Within DFT-r2SCAN, the (130) surface plane of MgPd$_{2}$Si [Cmcm] (remark: on (130), next to Pd) is found to have a r2SCAN H$_{2}$(g) dissociative chemisorption barrier of 0.42 eV and an E$_{TS}$ for H$_{2}$ dissociation in r2SCAN of 0.42 eV.
Within DFT-r2SCAN, the (010) surface plane of Sr$_{2}$CuZn$_{2}$ [Cmcm] (remark: on (010), next to Sr and Zn) is found to have a r2SCAN H$_{2}$(g) dissociative chemisorption barrier of 0.298 eV, an E$_{TS}$ for H$_{2}$ dissociation in r2SCAN of 0.30 eV and a r2SCAN dissociative adsorption energy of H$_{2}$ (adjacent fragments) of -0.63 eV.